First-principles data

With DFT (r2SCAN), we obtain for SrB₂C₂ (P4/mbm) a volume of the conventional unit cell (10 atoms) of 119.1 Å³.